| Crystal | Symmetry | System | Functional | Migration barrier by its own sites alone [eV] |
|---|---|---|---|---|
| monoclinic ordered BiGa0.5Al0.5O3 | P2_1/c, No. 14 | Al vacancy diffusion, ion charge: 3, path: the easiest | HSE06 on a learned potential's paths | 6.25 |